First-principles data

[PBE+D3(BJ)-ATM] ilmenite sodium metaniobate: conventional cell volume (hexagonal axes, Z = 6) = 386.3 Å³
[GGA-PBE] InGaAs2 [Cm]: conventional cell volume = 427.2 Å³, number of formula units Z = 4